CdPdCl₆ (C2) | r²SCAN+rVV10 | ΔHf: -0.92 eV atom⁻¹
Ge₂C (I4₁/amd) | PBEsol | DOS within ~0.2 eV of EF: 0.186 states/eV per atom | isotropic shear modulus μ (Hill approximation): 52.10 GPa | E_Hill: 136.3 GPa | elastic tensor component C11: 150.4 GPa | elastic tensor component C12: 116.6 GPa | elastic tensor component C13: 85.00 GPa
SrSbSeF (P2₁/m) | r²SCAN+rVV10 | magnetization M: 0.00 μ_B/atom
LiCa₃Ag₂P₃ (Amm2) | r²SCAN | calculated density: 4.09 g/cm3 | decomposition energy (negative if stable): -7 meV atom⁻¹ | cohesive energy (E_coh): 3.63 eV atom⁻¹